Computed values

hexagonal LiNiSn (space group No. 189) by r²SCAN → cell volume (Z = 3) 140.0 Å³
monoclinic BiPTe2IBr (space group No. 6) by rVV10 → cell volume 202.8 Å³, number of atoms in the cell 6, volume per atom 33.80 Å³